DFT results

r2SCAN gives LiPdPtAs (#129) a cell volume (Z = 2) of 114.6 Å³.
PBEsol predicts that L12 Fe3Pt (#221) has a cell volume (4 atoms) of 50.21 Å³.
PBE gives AgPO3 (#160) a cell volume (hexagonal axes, Z = 3) of 240.5 Å³.
PBEsol gives Mn3FePd2Ni6 (Pmm2) a cell volume (Z = 1) of 141.1 Å³.
r2SCAN+rVV10 predicts that Ac5SiSe4 (#87) has a cell volume (Z = 2) of 638.4 Å³ and a volume per atom of 31.92 Å³.
SevenNet-0 (machine-learned potential) gives Ti4IrCo (#123) a cell volume (6 atoms) of 89.80 Å³.
PBEsol predicts that Fe2As (#129) has a cell volume (6 atoms) of 73.67 Å³.
PBEsol predicts that Fe2Ni12GaSn (#139) has a cell volume of 357.7 Å³ and a number of formula units Z of 2.
PET-OMat-S (machine-learned potential) gives CrPt4Zn (#123) (remark: not the ground state) a cell volume of 87.48 Å³, a number of formula units Z of 1 and a volume per atom of 14.58 Å³.
r2SCAN predicts that Ba2PdAl2Si3S12 (#140) has a cell volume (80 atoms) of 2138 Å³.
r2SCAN gives Ti6Cr6Ge3SiSb2 (#11) a cell volume of 580.7 Å³ and a number of formula units Z of 2.
r2SCAN predicts that TaTi3C2Si2 (#25) has a cell volume of 110.7 Å³ and a number of formula units Z of 1.